First-principles data

formula  symmetry  theory  result
monoclinic La₂NiPd  P2₁/m  DFT-r2SCAN  resistivity times mean free path along worst axis 17.5 ×10⁻¹⁶ Ω m²
tetragonal Sr₅Sn₃F  I4/mcm  DFT-r2SCAN  resistivity times mean free path along worst axis 119 ×10⁻¹⁶ Ω m²; spin polarisation of current -59 %